First-principles data

Crystal	Symmetry	System	Theory	Result
Ta4CdRh11	Amm2	near pair	DFT (PBEsol)	electronic density of states near the Fermi level (within about 0.4 eV) 0.555 states/eV per atom
BaCa4Si3	P4/mmm	-	DFT (r2SCAN)	shear modulus G 26.8 GPa; Young's modulus (Y) 65.5 GPa; Poisson's ratio 0.22; calculated density 2.63 g/cm^3; bulk modulus −V(∂P/∂V) 39.2 GPa; A_U 0.03
Tl4Ta2S11	P-1	(001) surface, ending in S over Tl, from the bulk band edges	r2SCAN+rVV10	surface electron affinity (EA) 3.58 eV
Ba2Co(OH)6	P21/c	-	hybrid DFT (HSE06)	maximum absolute site-projected moment within Co spheres 2.62 μ_B